Simulation summary

Within evGW0@r²SCAN, HBr phase III (Cmc21) is found to have a computed minimum direct band gap of 8.449 eV.
Within r²SCAN+U, orthorhombic CoAgFr2F6 (Immm) is found to have a m*_DOS (electrons) of 17 mₑ, an effective DOS Nc (T = 300 K) of 1.8e+21 cm^-3, a ΔE to next CB (same spin) of 0.24 eV, a hole effective mass of 3.5 mₑ, an effective hole mass for density of states calculations of 8.1 mₑ and an effective valence band density of states (300 K) of 5.8e+20 cm^-3.
Within hybrid DFT (HSE06), monoclinic Bi2OF4 (P21/m) is found to have a computed band gap Eg of 4.7 eV.
I4/mmm MoSi2(110) on I4/mmm BaO2(001) was studied in r²SCAN+rVV10, where its d_min (film–substrate) equals 1.86 Å and its interfacial dipole shift equals 1.16 eV.
Within r²SCAN+U, triclinic Ni4Mo4O19 (P1) is found to have a C44 of 27.0 GPa, a C55 of 13.8 GPa, a C66 of 21.6 GPa, a C14 of 0.6 GPa, a C15 of 0.8 GPa and a C16 of -0.7 GPa.
Within r²SCAN+rVV10, a film of Fm-3m Ni (110) on Pnma SrY2O4 (100), coincidence cell 3 is found to have a d_min (film–substrate) of 1.96 Å and an interfacial dipole shift of 2.38 eV.
Y2H2TeSe (P-3m1) was studied in DFT (r2SCAN), where its zz component of the Te electric-field-gradient tensor in its principal axis system equals 12.8 ×10²¹ V/m², its Te quadrupolar asymmetry parameter ηQ equals 0.00, its zz component of the Se electric-field-gradient tensor in its principal axis system equals 4.53 ×10²¹ V/m² and its Se quadrupolar asymmetry parameter ηQ equals 0.00.
rhombohedral TiCr3Mg2S8 (R-3m) was studied in DFT (r2SCAN), where its specific heat at constant volume at 298 K equals 0.603 J g⁻¹ K⁻¹.